Simulation summary

r2SCAN run on In3AsTeSe2 in Cm finished: Kurtz–Perry effective second-harmonic generation coefficient d_KP = 64.4 pm/V, maximum second-order NLO coefficient d for co-polarized fundamental and SH waves = 103 pm/V, Miller δ = 0.159 pm/V
HSE06 run on CaBi2SnO8 in Cmmm finished: calculated smallest direct gap = 1.00 eV, calculated band gap with SOC = 1.05 eV, calculated SOC-corrected minimum direct gap = 1.05 eV
HSE06+BSE run on Ti2Hf2O7 in C2/m finished: lowest direct exciton binding energy = 2.315 eV, lowest optically allowed excitonic transition energy = 2.047 eV
r2SCAN run on CaLa5Ga3 in P63/mcm finished: number of electrons in occupied 4p states per Ga atom = 2.3, occupied Ga 4p band center relative to the Fermi level = -1.29 eV
r²SCAN+rVV10 with HSE06 band edges run on Pm-3m ScAl3(100) on P42/mnm FeGa3(001) (remark: this method failed a lab check: a barrier's change between two metals on one substrate) finished: n-type Schottky barrier = 0.57 eV, p-type Schottky barrier = 0.35 eV
r2SCAN run on MoCo2Rh in Amm2 finished: average Bader charge of Mo = 0.78 e, average Bader charge of Co = -0.08 e, average Bader charge of Rh = -0.62 e
r2SCAN run on InO in I4/mmm finished: average on-site IFC (In) = 202 N/m, average on-site IFC (O) = 171 N/m
r2SCAN run on Mn4Ni5Zn in P4/mmm finished: modulus of rigidity = 75.5 GPa, Young's modulus = 195 GPa, Poisson coefficient = 0.29, density ρ = 7.84 g cm⁻³, bulk modulus B = 155 GPa, universal elastic anisotropy (A_U) = 2.3
DD-RSH-CAM run on CuP10 in P-1, O_P, site 2i at 0.25 0.91 0.55 finished: transition level ε(1-/1+) measured from the VBM = 1.38 eV, transition level ε(1-/1+) measured down from the CBM = 0.35 eV
HSE06 run on (100)-oriented Sr2P4O12·6H2O surface in P-1, outermost layer OH2 (out of PO3H2), subsurface Sr, O, 2 O, PO2 (out of PO3H2) and H, from the bulk band edges finished: surface IP = 8.11 eV
r²SCAN+rVV10 run on Hg7InS6Cl5 in P-1 finished: average Bader charge of Hg = 0.65 e, average Bader charge of In = 1.64 e, average Bader charge of S = -0.49 e, average Bader charge of Cl = -0.66 e
MS-PBEl run on PuTa2Rh9 in P-3m1 finished: density of states N(E) averaged over approximately E_F ± 0.4 eV = 0.903 states/eV per atom, spin polarisation in the vicinity of the Fermi level = 36.76 %, largest atomic spin magnetic moment = 3.767 μ_B
r2SCAN run on KHCO2 in Cmcm finished: O quadrupolar coupling constant C_Q (absolute value) = 8.28 MHz, highest NQR transition frequency for O = 2.43 MHz
PBEsol run on Cu2MgSiSeTe3 in Cm finished: calculated band-gap energy = 0.67 eV
HSE06 + SOC run on orthorhombic MgSiO3 perovskite, mobile electrons finished: S (600 K, doping 1e+18 cm⁻³) = -476 μV K⁻¹, S (600 K, doping 1e+19 cm⁻³) = -281 μV K⁻¹, S (600 K, doping 1e+20 cm⁻³) = -112 μV K⁻¹
r2SCAN run on Sr2ZnO3 in C2/c finished: ΔE_hull = 10 meV/atom, energy of cohesion = 4.79 eV per atom, density ρ = 5.30 g cm⁻³
r²SCAN+rVV10 run on amorphous La2O3-HfO2-Nb2O5 (39.1 mol% La2O3 and 17.2 mol% Nb2O5, balance HfO2) (remark: a learned potential made the glass; this method failed its lab check; its conductivities tend to be low) finished: AF thermal conductivity at 600 K = 0.821 W/(m K)
r2SCAN run on ZrAg2Au in I-4m2 finished: reflectivity for light of wavelength 450 nm = 39 %, reflectivity for light of wavelength 550 nm = 43 %, reflectivity for light of wavelength 633 nm = 51 %, reflectivity for light of wavelength 650 nm = 53 %
r²SCAN+rVV10 run on amorphous B53C26H16Si5 at 2.004 g/cm³ (remark: a learned potential made the glass; this method failed its lab check; its conductivities tend to be low) finished: Allen–Feldman (AF) thermal conductivity at T = 300 K = 1.11 W/(m K), thermal diffusivity coefficient at 300 K = 0.509 mm²/s
r²SCAN+U run on Li3CoO3 in P-1 finished: ΔE_hull = 79 meV/atom, density ρ = 3.13 g cm⁻³
r2SCAN run on AuScSeS in P3m1 finished: magnetization M = 0.00 μB per atom
r²SCAN with HSE06 band edges run on Y2Si2O7 in P21/m, Mg on Y's site, in the growth that favours it most (remark: further charges may be stable) finished: defect formation enthalpy with the Fermi energy at midgap = 0.47 eV
r2SCAN run on LaMnNi3Al in P-6m2 finished: EFG tensor eigenvalue V_zz for Al = -2.16 ×10²¹ V/m², aluminum electric field gradient (EFG) asymmetry parameter = 0.00, Al quadrupolar coupling constant C_Q (absolute value) = 7.66 MHz, highest NQR transition frequency for Al = 2.30 MHz
r2SCAN run on (110)-oriented antiperovskite Yb3SnO surface, outermost layer a half layer of Yb, subsurface YbSnO finished: vacuum work function = 3.20 eV